DFT results

## ZrAu4Ag [C2/m]
GGA-PBEsol results
mean distance d_avg of the 10 nearest atoms from the Zr site: 2.877 Å